Calculated properties

Compound; Method; Remark; Barrier height for holes going from the film to the substrate [eV]; Barrier height for electrons going from the substrate to the film [eV]
BeTe(110)/Ge(110) heterojunction; r2SCAN+rVV10 with HSE06 band edges; -; -1.10; 0.611
GeS(100)/InGaO3(0001) heterojunction; r2SCAN+rVV10 with HSE06 band edges; -; 3.40; 1.79
Fm-3m CaS(100) on I-42d CuInSe2(110); r2SCAN+rVV10 with HSE06 band edges; -; -1.32; 1.33
Ge(111)/GaGeTe(0001) heterojunction; r2SCAN+rVV10 with HSE06 band edges; -; 0.0917; -0.0413
ScNiBi(110)/Sr3P2O8(01-12) heterojunction; r2SCAN+rVV10 with HSE06 band edges; -; 4.42; -2.91
SrS(100)/GeS2(001) heterojunction; r2SCAN+rVV10 with HSE06 band edges; -; 1.80; 1.76
Bi2In4S9(101)/KTbS2(0001) heterojunction; r2SCAN+rVV10 with HSE06 band edges; 4f levels left out; -0.93; -1.77
R-3m AgScO2(01-12) on 4H SiC(10-10); r2SCAN+rVV10 with HSE06 band edges; -; -1.19; -0.81